Simulation summary

crystal, symmetry, functional, remark, result
InBF4, P213, r2SCAN, -, magnetic moment 0.00 μB/formula unit
NiFe(PO4)2, R3, r²SCAN+U, -, net moment 0.00 μB/formula unit
W2O5Cl2, C2/m, r²SCAN+D4, -, magnetic moment 0.00 μB per formula unit
CaAuBi, P63mc, r²SCAN+rVV10, -, total spin moment 0.00 μB/formula unit
NiBTe3, R-3, r²SCAN+rVV10, -, net magnetic moment 0.00 μB per formula unit
siderite (FeCO3), R-3c, r²SCAN+U, in its own antiferromagnetic order, total magnetic moment 0.00 μB/formula unit
NaAlVO4, I-4, HSE06, another spin order may be lower, net moment 1.00 μB/formula unit
MnNi2Co, P3m1, PBE, another spin order may be lower, total magnetic moment per formula unit 1.81 μB
Sc3Fe2Si3, Cmcm, r2SCAN, -, total spin moment 0.00 μB per formula unit
Zr3Ru, Pm-3n, PBE, -, total spin moment 0.00 μB per formula unit
WTi2CrN4, P-3m1, PBE, not the ground state, total spin moment 2.11 μB/formula unit
zeta-V2O5, C2/m, r²SCAN+U, -, net magnetic moment per formula unit 0.00 μB